DFT results

WAs2 (Cmc2_1, No. 36) | WC (remark: doubtful: it includes the strain energy of another functional's geometry) | relative total energy (C2/m phase taken as zero) 62.32 meV per atom